intermetallic ScHf$_{7}$Os$_{8}$ (Pm-3m, no. 221) / r2SCAN, harmonic / ω$_{upper}$/ω$_{lower}$ of the lowest phonon gap (r2SCAN, 1 if none): 1.3 / r2SCAN zero-point vibrational energy: 28.4 meV per atom / vibrational entropy S$_{vib}$ at 298 K (r2SCAN): 549 J/(mol K)
Ni$_{3}$ZnSi$_{2}$ (nickel zinc silicide) (P6/mmm, no. 191), element: Zn / r2SCAN, harmonic / ω$_{upper}$/ω$_{lower}$ of the lowest phonon gap (r2SCAN, 1 if none): 1.14 / r2SCAN zero-point vibrational energy: 42.9 meV per atom / vibrational entropy S$_{vib}$ at 298 K (r2SCAN): 158.4 J/(mol K) / average vibrational frequency of Zn (r2SCAN): 151 1/cm / zinc mean force constant ⟨F⟩ calculated with r2SCAN: 107 N/m / RMS displacement of Zn along one axis at 0 K (r2SCAN): 0.0464 Å
intermetallic Co$_{8}$NiPd (P4/m, no. 83) / r2SCAN, harmonic / ω$_{upper}$/ω$_{lower}$ of the lowest phonon gap (r2SCAN, 1 if none): 1 / r2SCAN zero-point vibrational energy: 35.8 meV per atom / vibrational entropy S$_{vib}$ at 298 K (r2SCAN): 291 J/(mol K)
Sc$_{3}$AlN$_{2}$ (scandium aluminum nitride) (P6$_{3}$/mmc, no. 194), element: Al / r2SCAN, harmonic / ω$_{upper}$/ω$_{lower}$ of the lowest phonon gap (r2SCAN, 1 if none): 1.06 / r2SCAN zero-point vibrational energy: 60.1 meV per atom / vibrational entropy S$_{vib}$ at 298 K (r2SCAN): 114.6 J/(mol K) / average vibrational frequency of Al (r2SCAN): 182 1/cm / aluminum mean force constant ⟨F⟩ calculated with r2SCAN: 62 N/m / RMS displacement of Al along one axis at 0 K (r2SCAN): 0.0637 Å
FeAlSi (Fdd2) / r2SCAN, harmonic / ω$_{upper}$/ω$_{lower}$ of the lowest phonon gap (r2SCAN, 1 if none): 1 / r2SCAN zero-point vibrational energy: 52.2 meV per atom / vibrational entropy S$_{vib}$ at 298 K (r2SCAN): 63.9 J/(mol K)
AgCuSb$_{2}$Te$_{2}$S$_{2}$ (Cmc2$_{1}$, no. 36) / r2SCAN+rVV10, harmonic / ω$_{upper}$/ω$_{lower}$ of the lowest phonon gap (r2SCAN, 1 if none): 1.26 / r2SCAN zero-point vibrational energy: 24.1 meV per atom / vibrational entropy S$_{vib}$ at 298 K (r2SCAN): 342.4 J/(mol K)
Mo$_{2}$Si (molybdenum silicide) (I4/mcm, no. 140) / r2SCAN, harmonic / ω$_{upper}$/ω$_{lower}$ of the lowest phonon gap (r2SCAN, 1 if none): 1.22 / r2SCAN zero-point vibrational energy: 46.0 meV per atom / vibrational entropy S$_{vib}$ at 298 K (r2SCAN): 75.3 J/(mol K)
BaLaScZrO6 (C2/m) / r2SCAN, harmonic / ω$_{upper}$/ω$_{lower}$ of the lowest phonon gap (r2SCAN, 1 if none): 1.18 / r2SCAN zero-point vibrational energy: 55.2 meV per atom / vibrational entropy S$_{vib}$ at 298 K (r2SCAN): 234 J/(mol K)
LuGeSe3 (R-3) / r2SCAN+rVV10, harmonic / ω$_{upper}$/ω$_{lower}$ of the lowest phonon gap (r2SCAN, 1 if none): 1.13 / r2SCAN zero-point vibrational energy: 27.3 meV per atom / vibrational entropy S$_{vib}$ at 298 K (r2SCAN): 190.0 J/(mol K)
PrMoN$_{2}$ (praseodymium molybdenum nitride) (Pnma, no. 62) / r2SCAN, harmonic / ω$_{upper}$/ω$_{lower}$ of the lowest phonon gap (r2SCAN, 1 if none): 1.21 / r2SCAN zero-point vibrational energy: 61.0 meV per atom / vibrational entropy S$_{vib}$ at 298 K (r2SCAN): 82.0 J/(mol K)
YGa2 (P6/mmm), element: Ga / r2SCAN, harmonic / ω$_{upper}$/ω$_{lower}$ of the lowest phonon gap (r2SCAN, 1 if none): 1 / r2SCAN zero-point vibrational energy: 27.5 meV per atom / vibrational entropy S$_{vib}$ at 298 K (r2SCAN): 110.4 J/(mol K) / average vibrational frequency of Ga (r2SCAN): 159 1/cm / gallium mean force constant ⟨F⟩ calculated with r2SCAN: 131 N/m / RMS displacement of Ga along one axis at 0 K (r2SCAN): 0.0454 Å
Ba$_{2}$Nb$_{2}$O$_{7}$ (barium niobium oxide) (Cmc2$_{1}$, no. 36) / r2SCAN+rVV10, harmonic / ω$_{upper}$/ω$_{lower}$ of the lowest phonon gap (r2SCAN, 1 if none): 1.04 / r2SCAN zero-point vibrational energy: 60.3 meV per atom / vibrational entropy S$_{vib}$ at 298 K (r2SCAN): 252 J/(mol K)